* barium strontium sulfide (BaSr$_5$S$_6$) in #12, calculated at 600 K: r²SCAN+rVV10 a-axis κ$_{ph}$ within one 100 nm crystallite 2.1 W m⁻¹ K⁻¹, b-axis lattice thermal conductivity of a single 100 nm grain 2.0 W m⁻¹ K⁻¹, c-axis lattice thermal conductivity of a single 100 nm grain 2.2 W m⁻¹ K⁻¹
* nickel germanide (Ni$_6$Ge$_5$) in #12: r2SCAN nickel 3d density of states at the Fermi energy per eV per nickel atom 0.32, germanium 4s density of states at the Fermi energy per eV per germanium atom 0.040, germanium 4p density of states at the Fermi energy per eV per germanium atom 0.19